Ba3ZnP2S [P4/mmm] by DFT (PBE) → unit cell volume 235.7 Å³, number of atoms in the cell 7
Hf2PdSi2 [C2/m] by DFT (r2SCAN) → unit cell volume 331.2 Å³, number of formula units Z 4
cobalt iron aluminum oxide CoFe4Al3O12 [R3] by r2SCAN+U → unit cell volume (hexagonal axes) 557.4 Å³, number of atoms in the cell 60
C32H28N4NiO8 [P-1] by r2SCAN+rVV10 → unit cell volume (Z = 1) 707.4 Å³, volume per atom 9.690 Å³
gallium molybdenum telluride GaMoTe2 [P1] by r2SCAN+rVV10 → cell volume V (Z = 18) 2184 Å³, volume per atom 30.34 Å³
KGd4O2N3 [P63/mmc] by DFT (r2SCAN) → unit cell volume (Z = 2) 318.0 Å³
TiIrCu4 [F-43m] by AM05 → volume of the unit cell (24 atoms) 292.7 Å³
strontium platinum copper arsenide SrPtCuAs2 [P4/nmm] by PET-MAD-S 1.6 (machine-learned potential) → volume of the unit cell 196.2 Å³, number of formula units Z 2
yttrium tritelluride (YTe3) [Cmcm] by DFT (PBE) → cell volume (16 atoms) 511.4 Å³
Fe5B2Pb [I4/mcm] by DFT (PBEsol) → cell volume 372.3 Å³, number of atoms in the cell 32, volume per atom 11.63 Å³
Sn2GeTe3 [P-3m1] by DFT (PBEsol) → unit-cell volume 179.6 Å³, number of formula units Z 1, volume per atom 29.94 Å³
PdPt3Al8 [Pm-3m] by SCAN+rVV10 → unit cell volume 200.7 Å³, number of atoms in the cell 12, volume per atom 16.72 Å³